DFT results

r2SCAN+SOC run on PtNi4Al5 (P4/m) finished: computed band gap = 0.00 eV
HSE run on cubic Fr2LiTmAt6 (Fm-3m, No. 225) (remark: 4f levels left out) finished: computed band gap = 3.43 eV